ZrCoSn [No. 62] / DFT-r2SCAN / net moment: 0.00 μB/formula unit